{"compound": "rhombohedral manganese zinc tin oxide MnZnSn2O6", "space_group": "R3, no. 146", "method": "r2SCAN meta-GGA", "formation energy per atom [eV per atom]": -1.80}
{"compound": "tetragonal La2P3N7", "space_group": "P-421m, no. 113", "method": "HSE06 hybrid DFT", "calculated smallest direct gap [eV]": 4.47}
{"compound": "monoclinic rubidium praseodymium samarium selenide Rb3Pr2SmSe6", "space_group": "C2/m, no. 12", "method": "r2SCAN+rVV10", "shortest Sm–Se bond length [Å]": 2.95, "shortest Pr–Se bond length [Å]": 3.00, "shortest Rb–Se bond length [Å]": 3.42}
{"compound": "half-Heusler IrMnSb", "system": "(111) face, outermost layer Sb, subsurface Ir and, on the other side, outermost layer Mn, subsurface Ir", "method": "r2SCAN meta-GGA", "mean surface excess energy per unit area [J/m²]": 1.13, "directionally averaged mean tensile surface stress f [N/m]": -0.3}
{"compound": "Ti(10-11)/PtTe2 monolayer", "method": "r2SCAN+rVV10", "remark": "the sheet didn't stay whole", "W_ad (unrelaxed) [J/m²]": 2.723, "vertical distance between the monolayer and the surface [Å]": 2.028, "work function Φ of the contact [eV]": 4.080, "vacuum-level shift ΔE_vac upon sheet adsorption [eV]": 0.565}
{"compound": "AgCuAl2Te4", "space_group": "I-42m", "system": "interstitial H, in the growth that favours it most", "method": "r2SCAN+rVV10 with HSE06 band edges", "defect formation enthalpy with the Fermi energy at midgap [eV]": 1.48}
{"compound": "monoclinic La6As3PS2", "space_group": "C2/m, no. 12", "method": "r2SCAN+rVV10", "ρλ product along the least favorable axis [×10⁻¹⁶ Ω m²]": 26.7}
{"compound": "orthorhombic palladium silver sulfide PdAg2S", "space_group": "Cmcm, no. 63", "method": "r2SCAN + spin-orbit coupling", "remark": "The undoped crystal's own electrons and holes change the coefficient by 10 μV/K or more up to 10²¹ per cm³ at 300 K, up to 10²¹ at 600 K and up to 10²¹ at 900 K, and the second set's often at heavier doping and lower temperature too. Those values, of which some even have their sign reversed, hang on the overlap, and on giving electrons and holes the same relaxation time. r2SCAN can close a real gap. HSE06 gives these bands no gap", "electrical conductivity per relaxation time σ/τ of the undoped material at room temperature [×10¹⁸ per Ω m s]": 94, "electrical conductivity per relaxation time σ/τ of the undoped material at 600 K [×10¹⁸ per Ω m s]": 94, "electrical conductivity per relaxation time σ/τ of the undoped material at 900 K [×10¹⁸ per Ω m s]": 95}
{"compound": "monoclinic lanthanum bismuth oxide LaBiO4", "space_group": "C2/c, no. 15", "system": "Mg-on-La substitution (MgLa), equilibrated with the crystal's decomposition phases", "method": "r2SCAN with HSE06 band edges", "remark": "further charges may be stable", "defect formation energy ΔH_D,q (q = +1, E_F = E_V) [eV]": 1.18, "defect formation energy ΔH_D,q (q = -1, E_F = E_V) [eV]": 3.55}
{"compound": "tetragonal Ca2SrBaSb2O", "space_group": "I4mm, no. 107", "system": "(001) in-plane biaxial strain of -2.4%", "method": "HSE06 hybrid DFT", "calculated min. direct gap [eV]": 1.138, "strain energy per atom [meV per atom]": 11.57, "mean in-plane stress (negative in compression) [GPa]": -2.734}
{"compound": "monoclinic GdTaO4(001) covered by cubic Si(110)", "method": "r2SCAN+rVV10 with HSE06 band edges", "remark": "4f levels left out", "hole barrier from the film into the substrate [eV]": 3.81, "electron barrier from the substrate into the film [eV]": -0.674}
{"compound": "triclinic CrLa6Ge2Se14", "space_group": "P1, no. 1", "method": "r2SCAN+rVV10", "shortest Ge–Se bond length [Å]": 2.32, "shortest Cr–Se bond length [Å]": 2.62, "shortest La–Se bond length [Å]": 2.94}
{"compound": "Sr3LaIr8", "space_group": "R3m", "method": "r2SCAN meta-GGA", "mass per unit volume [g/cm^3]": 14.1}
{"compound": "cubic lanthanum rhodium antimonide La2Rh3Sb2", "space_group": "I213, no. 199", "method": "r2SCAN meta-GGA", "formation energy per atom [eV per atom]": -0.94}
{"compound": "triclinic copper iron sulfide Cu2Fe3S10", "space_group": "P1, no. 1", "method": "r2SCAN meta-GGA", "volume [A^3/atom]": 14.3}
{"compound": "Mn2Ni9Sn", "space_group": "P4/mmm", "method": "r2SCAN meta-GGA", "⟨V_Bader⟩(Mn) [Å3]": 10.2, "⟨V_Bader⟩(Ni) [Å3]": 11.7, "⟨V_Bader⟩(Sn) [Å3]": 14.6}
{"compound": "tetragonal Rh-Pd-Pt compound RhPd2Pt", "space_group": "P4/mmm, no. 123", "method": "r2SCAN meta-GGA", "mass per unit volume [g/cm^3]": 14.3}
{"compound": "ZrFe3Ge2", "space_group": "P63/mmc", "method": "r2SCAN meta-GGA", "C_abs/V of a small sphere in water (400–700 nm) [μm²/μm³]": 17, "C_abs/V of a small sphere in water (700–1350 nm) [μm²/μm³]": 4.8}
{"compound": "tetragonal Ca-Pt-Cu-Al compound Ca2Pt4CuAl3", "space_group": "P-4m2, no. 115", "method": "r2SCAN meta-GGA", "volume [A^3/atom]": 18.2}
{"compound": "Lu3TaO7", "space_group": "C2221", "system": "electrons", "method": "r2SCAN + spin-orbit coupling", "thermopower at 900 K for a doping level of 1e+18 cm⁻³ [μV/K]": -774, "thermopower at 900 K for a doping level of 1e+19 cm⁻³ [μV/K]": -576, "thermopower at 900 K for a doping level of 1e+20 cm⁻³ [μV/K]": -378, "thermopower at 900 K for a doping level of 1e+21 cm⁻³ [μV/K]": -186}
{"compound": "orthorhombic beryllium zirconium telluride BeZrTe", "space_group": "Cmmm, no. 65", "method": "r2SCAN+rVV10", "calculated E_g [eV]": 0.00}
{"compound": "hexagonal Ti-V-Ni compound TiVNi6", "space_group": "P-6m2, no. 187", "method": "r2SCAN meta-GGA", "saturation magnetization [T]": 0.12, "spin polarization at E_F [%]": 22}
{"compound": "hexagonal Li-Pt compound LiPt", "space_group": "P-6m2, no. 187", "system": "(10-12) face", "method": "r2SCAN meta-GGA", "γ_surf [J/m²]": 1.39}
{"compound": "orthorhombic barium copper aluminum sulfide BaCu2AlS4", "space_group": "I222, no. 23", "method": "r2SCAN meta-GGA", "PDOS(E_F) of barium 5d orbitals per eV per atom of Ba": 0.007, "PDOS(E_F) of copper 3d orbitals per eV per atom of Cu": 0.17, "PDOS(E_F) of aluminum 3p orbitals per eV per atom of Al": 0.005, "PDOS(E_F) of sulfur 3p orbitals per eV per atom of S": 0.10}